Fe4As5O13 (space group P-1)
functional: r2SCAN+U
cell volume (Z = 2): 603.2 Å³

palmierite-type barium orthovanadate
functional: PET-OMat-S (machine-learned potential)
cell volume (hexagonal axes): 651.6 Å³
number of atoms in the cell: 39

MgMnTa2Se6 (space group P3)
functional: r2SCAN+rVV10
cell volume (60 atoms): 1310 Å³

NbCrB7C (space group Pm)
functional: DFT (PBEsol)
cell volume (10 atoms): 79.31 Å³

CoBe₄Al (space group F-43m, #216)
functional: r2SCAN meta-GGA
cell volume: 209.3 Å³
number of formula units Z: 4

VWCr₂ (space group Fm-3m, #225)
functional: MACE-MPA-0 (machine-learned potential)
cell volume: 212.3 Å³
number of atoms in the cell: 16

InAl₂As₃ (space group Cm, #8)
functional: MACE-MPA-0 (machine-learned potential)
cell volume: 607.6 Å³
number of formula units Z: 4

Zn₄Se₂STe (space group Pm, #6)
functional: Stillinger-Weber (force field)
cell volume (8 atoms): 188.7 Å³
volume per atom: 23.58 Å³

Li₃Cu₃Zn₂Al₆SeS₁₃ (space group P2, #3)
functional: HSE06 hybrid DFT
cell volume (Z = 1): 543.8 Å³
volume per atom: 19.42 Å³

HgZn₂Te₃ (space group Imm2, #44)
functional: DFT-LDA
cell volume: 352.0 Å³
number of atoms in the cell: 12

silicon carbide (SiC) (space group P6₃/mmc, #194)
functional: CHGNet 0.3.0 (machine-learned potential)
cell volume (Z = 2): 33.66 Å³

NiAl4 (space group I4/m)
functional: PET-OMat-S (machine-learned potential)
cell volume: 145.7 Å³
number of atoms in the cell: 10

Ba₂NiNbO₆ (space group R-3m, #166)
functional: r2SCAN+U
cell volume (hexagonal axes, 90 atoms): 1228 Å³

Heusler NbNi₂Sn
functional: r2SCAN meta-GGA
cell volume (Z = 4): 232.5 Å³

Cr₂Mn₃Al (space group P4/mmm, #123)
functional: HSE06 hybrid DFT
cell volume: 66.32 Å³
number of formula units Z: 1

InAl2P3 (space group P3m1)
functional: DFT (PBEsol)
cell volume (Z = 1): 132.1 Å³
volume per atom: 22.01 Å³

In₂₃MoAs₈Te₂₄ (space group Cm, #8)
functional: r2SCAN+rVV10
cell volume: 3748 Å³
number of atoms in the cell: 112

hexagonal close-packed platinum
functional: DFT (PBEsol)
cell volume: 30.28 Å³
number of atoms in the cell: 2

YLuO₃ (space group P3m1, #156)
functional: r2SCAN meta-GGA
cell volume (5 atoms): 65.82 Å³
volume per atom: 13.16 Å³

NbMo (space group P2₁/m, #11)
functional: PET-OMAD-S (machine-learned potential)
cell volume (Z = 2): 65.27 Å³
volume per atom: 16.32 Å³

LaNi₂Si (space group Cmcm, #63)
functional: r2SCAN meta-GGA
cell volume (Z = 4): 274.9 Å³

AlB₂N₃ (space group P3m1, #156)
functional: DFT-LDA
cell volume (Z = 1): 43.25 Å³

In₈N₇P (space group Cm, #8)
functional: DFT (PBE)
cell volume (32 atoms): 549.6 Å³

PtAg₂Cu₃ (space group Cm, #8)
functional: EAM (force field)
cell volume (12 atoms): 170.4 Å³